Calculated properties

[r2SCAN with the gap of HSE06, with independent particles] GeSiS3 (P2_1/c), gap: HSE06, wavelength: 193, period: 100, width: 30, height: 300: refractive index n of the film at 193 nm = 2.55, film extinction coefficient at 193 nm = 1.72